formula & space group & case & measured & theory & result \\
\hline
Hf4 In1 Rh1 & P4/mmm & - & - & PBEsol+DMFT & electronic specific heat coefficient C_el/T 10.584 mJ/(mol K²) \\
C1 N1 Ta2 V2 & Pm & - & - & PBEsol+DMFT & electronic specific heat coefficient C_el/T 9.612 mJ/(mol K²) \\
YTaN2 & P63/mmc & - & - & r²SCAN & E_hull 24 meV per atom; atomization energy per atom 7.05 eV/atom; total density of states (TDOS) at E_F 0.02 per eV per atom; band-structure Sommerfeld coefficient γ_band 0.20 mJ/(mol K²); ρ 10.26 g/cm³; SOC-corrected formation energy -1.628 eV/atom \\
Ag4 Au1 Zn4 & I4/mmm & - & - & r²SCAN & E_hull 25 meV per atom; atomization energy per atom 2.38 eV/atom; total density of states (TDOS) at E_F 0.24 per eV per atom; band-structure Sommerfeld coefficient γ_band 5.13 mJ/(mol K²); ρ 10.42 g/cm³; SOC-corrected formation energy -0.073 eV/atom \\
Sc2AuGa2 & P4/mbm & - & - & r²SCAN & E_hull 2 meV per atom; atomization energy per atom 4.19 eV/atom; total density of states (TDOS) at E_F 0.50 per eV per atom; band-structure Sommerfeld coefficient γ_band 5.95 mJ/(mol K²); ρ 7.66 g/cm³; SOC-corrected formation energy -0.771 eV/atom \\
Ba2 In1 S5 Y1 & Cmc2_1 & - & - & r2SCAN+rVV10 & heat capacity at 50 K and constant volume 69.3 J/(mol K); heat capacity at 100 K and constant volume 139.5 J/(mol K); heat capacity at 200 K and constant volume 194.4 J/(mol K); heat capacity at 298 K and constant volume 209.7 J/(mol K); heat capacity at 600 K and constant volume 220.5 J/(mol K); heat capacity at 1000 K and constant volume 223.2 J/(mol K) \\
Hf3CS3 & P21/m & - & - & r²SCAN & E_hull 12 meV per atom; atomization energy per atom 6.69 eV/atom; total density of states (TDOS) at E_F 0.19 per eV per atom; band-structure Sommerfeld coefficient γ_band 3.15 mJ/(mol K²); ρ 8.64 g/cm³; SOC-corrected formation energy -1.608 eV/atom \\
Y5Sb4P & I4/mmm & - & - & r2SCAN+rVV10 & E_hull 45 meV per atom; atomization energy per atom 5.10 eV/atom; total density of states (TDOS) at E_F 0.11 per eV per atom; band-structure Sommerfeld coefficient γ_band 2.5 mJ/(mol K²); ρ 5.66 g/cm³; SOC-corrected formation energy -1.458 eV/atom \\
Sr2CaTeO6 & P21/c & - & - & r²SCAN & phonon entropy S_ph(50 K) 16 J/(mol K); phonon entropy S_ph(100 K) 59 J/(mol K); phonon entropy S_ph(200 K) 147 J/(mol K); phonon entropy S_ph(298 K) 219 J/(mol K); phonon entropy S_ph(600 K) 371 J/(mol K); phonon entropy S_ph(1000 K) 494 J/(mol K) \\
CV2 & P-3m1 & +1.2% uniaxial strain along [0001] & unstrained VC0.5 (alloy, orthorhombic, Pbcn): Sommerfeld coefficient 2.27 mJ/(mol K²) & PBEsol+DMFT & electronic specific heat coefficient C_el/T 3.048 mJ/(mol K²) \\
C2 Pt1 U2 & I4/mmm & - & Sommerfeld coefficient 150 mJ/(mol K²) & r²SCAN & E_hull 0.0 meV per atom; atomization energy per atom 6.86 eV/atom; total density of states (TDOS) at E_F 0.63 per eV per atom; band-structure Sommerfeld coefficient γ_band 7.50 mJ/(mol K²); ρ 14.55 g/cm³; SOC-corrected formation energy -0.546 eV/atom \\
Co2 Ir1 Mo1 & Cmcm & - & - & r²SCAN & E_hull 84 meV per atom; atomization energy per atom 5.64 eV/atom; total density of states (TDOS) at E_F 0.50 per eV per atom; band-structure Sommerfeld coefficient γ_band 4.68 mJ/(mol K²); ρ 13.38 g/cm³; SOC-corrected formation energy -0.088 eV/atom \\